Within r2SCAN+D4, half-Heusler LaPdBi is found to have a conventional cell volume (Z = 4) of 329.0 Å³ and a volume per atom of 27.42 Å³.
Within MACE-MPA-0 (machine-learned potential), LaAgAlIn (space group F-43m) is found to have a unit cell volume of 371.9 Å³ and a number of formula units Z of 4.
cubic GaP was studied in PBE+D3(BJ), where its volume of the conventional unit cell (8 atoms) equals 165.3 Å³.
GeBi2In2Se7 (space group P-3m1) was studied in rev-vdW-DF2, where its volume of the conventional unit cell equals 318.2 Å³ and its number of formula units Z equals 1.
MoNb2W5 (space group Cmcm) was studied in r²SCAN, where its cell volume (32 atoms) equals 522.7 Å³.
Within PBEsol, GeTeF6 (space group R-3) is found to have a unit cell volume (hexagonal axes) of 472.2 Å³ and a number of formula units Z of 3.
Within r2SCAN+U, Mg30NiMnO32 (space group P4/mmm) is found to have a volume of the unit cell (64 atoms) of 598.4 Å³ and a volume per atom of 9.350 Å³.
CsPbIBr2 (space group Cmc21) was studied in PBEsol, where its unit-cell volume equals 798.0 Å³, its number of formula units Z equals 4 and its volume per atom equals 39.90 Å³.
Within r²SCAN, BaAl(BO3)F2 (space group P63/m) is found to have a volume of the conventional unit cell of 193.8 Å³ and a number of formula units Z of 2.
Within PET-OMAD-S (machine-learned potential), MgSnTe2 (space group R-3m) is found to have a volume of the conventional unit cell (hexagonal axes) of 681.6 Å³, a number of atoms in the cell of 24 and a volume per atom of 28.40 Å³.
Within PBEsol, RbInBr4 (space group P21/c) is found to have a unit cell volume (Z = 2) of 410.4 Å³.
alpha-CeAl3 (space group P63/mmc) was studied in PBE, where its cell volume V equals 165.4 Å³ and its number of atoms in the cell equals 8.
Li2SiS3 (space group Imm2) was studied in LDA, where its unit cell volume equals 218.3 Å³ and its number of atoms in the cell equals 12.
Ni12GaSi6 (space group R-3m) was studied in PBE, where its cell volume V (hexagonal axes) equals 716.5 Å³ and its number of atoms in the cell equals 57.
Within PBEsol, Na5Li3HfO6 (space group R3) is found to have a conventional cell volume (hexagonal axes, Z = 3) of 529.0 Å³.
Ba2Ge2Bi (space group Fmmm) was studied in r²SCAN, where its unit cell volume (40 atoms) equals 1434 Å³.